Compound, Space group, Theory, Perceptual lightness L*, CIE 1976 a* coordinate, b* (CIELAB color), Metric chroma C*ab
Mg5AgZn4, P4/mmm, r2SCAN, 93, 5, 0.00, 5
Hf2C, P-3m1, r2SCAN, 67, 10, 5, 11